DFT results

Q: What does DFT-r2SCAN give for Y6As2PS3 [C2/m]?
A: The E_hull is 7 meV/atom, the cohesive energy per atom is 5.65 eV/atom, the N(E_F) is 0.32 per eV per atom, the γ_bare is 8.9 mJ/(mol K²) and the theoretical density is 4.95 g/cc.

Task: estimate the DFT-r2SCAN result for Pd15AgSn4 [P4/mmm].
Answer: E_hull 19 meV/atom, cohesive energy per atom 4.27 eV/atom, N(E_F) 0.59 per eV per atom, γ_bare 27.8 mJ/(mol K²), theoretical density 11.37 g/cc and energy of formation including the spin-orbit interaction -0.390 eV/atom

Task: estimate the DFT-r2SCAN result for Ba3CaF8 [I4/mmm].
Answer: isochoric heat capacity C_V at T = 50 K 65 J/(mol K), isochoric heat capacity C_V at T = 100 K 166 J/(mol K), isochoric heat capacity C_V at T = 200 K 251 J/(mol K), isochoric heat capacity C_V at T = 298 K 276 J/(mol K), isochoric heat capacity C_V at T = 600 K 293 J/(mol K) and isochoric heat capacity C_V at T = 1000 K 298 J/(mol K)

Task: estimate the r2SCAN+rVV10 result for AgTaNbS4 [P3m1].
Answer: E_hull 18 meV/atom, cohesive energy per atom 5.42 eV/atom, N(E_F) 0.36 per eV per atom, γ_bare 5.88 mJ/(mol K²), theoretical density 6.46 g/cc and energy of formation including the spin-orbit interaction -1.045 eV/atom

Q: What does r2SCAN+rVV10 give for amorphous Sn49Zn26In25 oxide (remark: a learned potential made the glass)?
A: The phonon entropy S_ph (T = 300 K) is 2.56 k_B per atom and the zero-point vibrational energy (ZPVE) is 64.3 meV/atom.

Task: estimate the DFT-r2SCAN result for RbBe2P3O10 [C2/c].
Answer: isochoric heat capacity C_V at T = 50 K 43 J/(mol K), isochoric heat capacity C_V at T = 100 K 93 J/(mol K), isochoric heat capacity C_V at T = 200 K 176 J/(mol K), isochoric heat capacity C_V at T = 298 K 237 J/(mol K), isochoric heat capacity C_V at T = 600 K 333 J/(mol K) and isochoric heat capacity C_V at T = 1000 K 371 J/(mol K)

Task: estimate the DFT-r2SCAN result for Hf4In2CN [P-3m1].
Answer: E_hull 3 meV/atom, cohesive energy per atom 6.31 eV/atom, N(E_F) 0.39 per eV per atom, γ_bare 7.36 mJ/(mol K²), theoretical density 11.73 g/cc and energy of formation including the spin-orbit interaction -0.977 eV/atom

Task: estimate the DFT-r2SCAN result for Eu2VMoO8 [I-4].
Answer: E_hull 0.0 meV/atom, cohesive energy per atom 6.04 eV/atom, N(E_F) 0.84 per eV per atom, γ_bare 23.6 mJ/(mol K²) and theoretical density 6.06 g/cc

Task: estimate the DFT-r2SCAN result for BaAu2As2 [C2/m].
Answer: E_hull 74 meV/atom, cohesive energy per atom 3.53 eV/atom, N(E_F) 0.41 per eV per atom, γ_bare 4.85 mJ/(mol K²), theoretical density 9.27 g/cc and energy of formation including the spin-orbit interaction -0.606 eV/atom

Task: estimate the DFT-r2SCAN result for AgGaCr4Se8 [F-43m].
Answer: isochoric heat capacity C_V at T = 50 K 94 J/(mol K), isochoric heat capacity C_V at T = 100 K 214 J/(mol K), isochoric heat capacity C_V at T = 200 K 302 J/(mol K), isochoric heat capacity C_V at T = 298 K 326 J/(mol K), isochoric heat capacity C_V at T = 600 K 343 J/(mol K) and isochoric heat capacity C_V at T = 1000 K 347 J/(mol K)

Task: estimate the DFT-r2SCAN result for ScAgSn [P63mc].
Answer: E_hull 0.0 meV/atom, cohesive energy per atom 3.89 eV/atom, N(E_F) 0.17 per eV per atom, γ_bare 1.17 mJ/(mol K²), theoretical density 6.99 g/cc and energy of formation including the spin-orbit interaction -0.501 eV/atom

Q: What does DFT-r2SCAN give for SrMnRhP2 [I-4m2]?
A: The E_hull is 74 meV/atom, the cohesive energy per atom is 4.42 eV/atom, the N(E_F) is 0.39 per eV per atom, the γ_bare is 4.60 mJ/(mol K²) and the theoretical density is 5.52 g/cc.

Q: What does r2SCAN+rVV10 give for LaCuSe2 [P21/c]?
A: The 50 K vibrational entropy is 26.8 J/(mol K), the 100 K vibrational entropy is 68.8 J/(mol K), the 200 K vibrational entropy is 127.6 J/(mol K), the 298 K vibrational entropy is 165.6 J/(mol K), the 600 K vibrational entropy is 234.0 J/(mol K) and the 1000 K vibrational entropy is 284.4 J/(mol K).

Q: What does PBEsol+DMFT give for MoBr4 (molybdenum tetrabromide) [C2/m] (+0.8% strain applied along the [001] axis)?
A: The linear specific heat coefficient γ is 23.700 mJ/(mol K²).

Task: estimate the DFT-r2SCAN result for Cu2MgMnS4 [I-42m].
Answer: isochoric heat capacity C_V at T = 50 K 49.6 J/(mol K), isochoric heat capacity C_V at T = 100 K 104.0 J/(mol K), isochoric heat capacity C_V at T = 200 K 161.6 J/(mol K), isochoric heat capacity C_V at T = 298 K 180.0 J/(mol K), isochoric heat capacity C_V at T = 600 K 194.4 J/(mol K) and isochoric heat capacity C_V at T = 1000 K 197.6 J/(mol K)

Task: estimate the PBEsol+DMFT result for 1T-NbSe2 [P-3m1].
Answer: linear specific heat coefficient γ 5.049 mJ/(mol K²)
In the lab, NbSe2 (P63/mmc) shows a Sommerfeld coefficient of 20.49 mJ/(mol K²).

Q: What does r2SCAN+rVV10 give for LaI2 (lanthanum diiodide) [I4/mmm]?
A: The E_hull is 9 meV/atom, the cohesive energy per atom is 4.02 eV/atom, the N(E_F) is 0.38 per eV per atom, the γ_bare is 2.67 mJ/(mol K²), the theoretical density is 6.01 g/cc and the energy of formation including the spin-orbit interaction is -1.629 eV/atom.

Q: What does DFT-r2SCAN give for Sc5NiZn4 [P4/mmm]?
A: The E_hull is 3 meV/atom, the cohesive energy per atom is 3.48 eV/atom, the N(E_F) is 0.71 per eV per atom, the γ_bare is 16.7 mJ/(mol K²) and the theoretical density is 5.07 g/cc.

Task: estimate the PBEsol+DMFT result for ZrMn2B2 [I4/mmm].
Answer: linear specific heat coefficient γ 36.725 mJ/(mol K²)

Task: estimate the PBEsol+DMFT result for CaCo2Si2 [I4/mmm].
Answer: linear specific heat coefficient γ 5.535 mJ/(mol K²)

Task: estimate the r2SCAN+rVV10 result for Ba2Bi2O2S3 [C2/m].
Answer: 50 K vibrational entropy 47.7 J/(mol K), 100 K vibrational entropy 123.3 J/(mol K), 200 K vibrational entropy 239.4 J/(mol K), 298 K vibrational entropy 318.6 J/(mol K), 600 K vibrational entropy 468.0 J/(mol K) and 1000 K vibrational entropy 580.5 J/(mol K)

Task: estimate the PBEsol+DMFT result for CoNi2Al3 [P4/mmm].
Answer: linear specific heat coefficient γ 6.456 mJ/(mol K²)

Task: estimate the PBEsol+DMFT result for beta-dimolybdenum nitride (Mo2N).
Answer: linear specific heat coefficient γ 5.778 mJ/(mol K²)

Task: estimate the DFT-r2SCAN result for Nb2AuGa [P4/mmm].
Answer: E_hull 74 meV/atom, cohesive energy per atom 5.05 eV/atom, N(E_F) 0.61 per eV per atom, γ_bare 5.72 mJ/(mol K²), theoretical density 11.14 g/cc and energy of formation including the spin-orbit interaction -0.294 eV/atom

Q: What does DFT-r2SCAN give for La2Zn4Al3Sn [P-4m2]?
A: The E_hull is 34 meV/atom, the cohesive energy per atom is 3.25 eV/atom, the N(E_F) is 0.29 per eV per atom, the γ_bare is 6.7 mJ/(mol K²), the theoretical density is 5.93 g/cc and the energy of formation including the spin-orbit interaction is -0.470 eV/atom.

Q: What does DFT-r2SCAN give for Ta6PdAu [Pm-3]?
A: The E_hull is 54 meV/atom, the cohesive energy per atom is 7.02 eV/atom, the N(E_F) is 1.47 per eV per atom, the γ_bare is 27.76 mJ/(mol K²), the theoretical density is 16.52 g/cc and the energy of formation including the spin-orbit interaction is -0.127 eV/atom.

Task: estimate the PBEsol+DMFT result for a (101)-oriented surface of SrRu2Ge2 [I4/mmm] (thickness t = 11.9 Å).
Answer: linear specific heat coefficient γ 7.950 mJ/(mol K²)

Task: estimate the DFT-r2SCAN result for Zr6PdAu5 [C2/m].
Answer: E_hull 64 meV/atom, cohesive energy per atom 5.16 eV/atom, N(E_F) 0.69 per eV per atom, γ_bare 19.6 mJ/(mol K²), theoretical density 11.61 g/cc and energy of formation including the spin-orbit interaction -0.581 eV/atom

Task: estimate the r2SCAN+rVV10 result for Pd2IrSe6 [C2/m].
Answer: E_hull 11 meV/atom, cohesive energy per atom 3.98 eV/atom, N(E_F) 0.24 per eV per atom, γ_bare 5.04 mJ/(mol K²), theoretical density 8.14 g/cc and energy of formation including the spin-orbit interaction -0.342 eV/atom

Task: estimate the PBEsol+DMFT result for rhombohedral LaCuO3 (+2.4% strain applied along the [11-20] axis).
Answer: linear specific heat coefficient γ 3.610 mJ/(mol K²)

Q: What does DFT-r2SCAN give for Sc4TiAl5 [P4/mmm]?
A: The E_hull is 30 meV/atom, the cohesive energy per atom is 4.32 eV/atom, the N(E_F) is 0.36 per eV per atom, the γ_bare is 8.4 mJ/(mol K²) and the theoretical density is 3.25 g/cc.

Q: What does DFT-r2SCAN give for cubic spinel cadmium indate (CdIn2O4)?
A: The 50 K vibrational entropy is 13.3 J/(mol K), the 100 K vibrational entropy is 43.4 J/(mol K), the 200 K vibrational entropy is 105.0 J/(mol K), the 298 K vibrational entropy is 156.8 J/(mol K), the 600 K vibrational entropy is 265.3 J/(mol K) and the 1000 K vibrational entropy is 351.4 J/(mol K).